DFT results

cubic Sm-Mn-Co compound SmMn16Co12 (I-43m, No. 217); PBE; unit cell volume (Z = 2) 668.7 Å³